Calculated properties

We ran PET-OMat-S (machine-learned potential) on RuSi2Ti (Pmn21) and found that its conventional cell volume is 111.9 Å³ and its number of atoms in the cell is 8.
When SnGe (Fmmm) is calculated with DFT-PBE, the unit-cell volume is 383.8 Å³, the number of atoms in the cell is 16 and the volume per atom is 23.99 Å³.
We ran DFT-r2SCAN on IrNiPtV (Pmmm) and found that its unit cell volume (4 atoms) is 53.00 Å³ and its volume per atom is 13.25 Å³.
When TlAuI2Cl2 (C2/c) is calculated with r2SCAN+rVV10, the unit-cell volume (Z = 4) is 775.2 Å³.
We ran DFT-PBE on Mg2OS (P4/mmm) and found that its cell volume is 56.44 Å³ and its number of atoms in the cell is 4.
When NbS (P-6m2) is calculated with MACE-MPA-0 (machine-learned potential), the unit cell volume is 30.99 Å³, the number of formula units Z is 1 and the volume per atom is 15.49 Å³.
We ran SevenNet-l3i5 (machine-learned potential) on AgC2LiMgO6 (P1) and found that its volume of the unit cell is 122.3 Å³ and its number of atoms in the cell is 11.
When HfO6Pb2Zr (Pmm2) is calculated with DFT-r2SCAN, the unit cell volume is 143.9 Å³, the number of atoms in the cell is 10 and the volume per atom is 14.39 Å³.
We ran PET-OMat-S (machine-learned potential) on MoTiV4 (F-43m) and found that its unit cell volume (24 atoms) is 349.1 Å³.
We ran DFT-r2SCAN on As4CuPdSr2 (Amm2) and found that its volume of the unit cell is 346.2 Å³ and its number of atoms in the cell is 16.
We ran DFT-HSE06 on VCuAu2 (I-4m2) (remark: not the ground state; doubtful: the cell isn't fully relaxed) and found that its unit cell volume is 127.0 Å³ and its number of atoms in the cell is 8.
We ran DFT-r2SCAN on CoFe5Ge6 (P2/m) and found that its unit cell volume is 173.5 Å³ and its number of atoms in the cell is 12.
When MgO6V2 (C2/m) is calculated with DFT-r2SCAN (remark: doubtful: the cells may differ in a second way, such as a distortion that only some of them made, so their differences needn't come from the stated change), the unit-cell volume is 233.2 Å³ and the number of formula units Z is 2.
We ran DFT-r2SCAN on Y2Ni3CuAl4 (P-4m2) and found that its volume of the unit cell (10 atoms) is 164.6 Å³.
We ran DFT-PBEsol on Ag4Al3Cd2 (R3m) and found that its conventional cell volume (hexagonal axes) is 461.2 Å³ and its number of atoms in the cell is 27.
When Cu2IrNi (Pmm2) is calculated with DFT-PBE, the unit cell volume (4 atoms) is 49.95 Å³.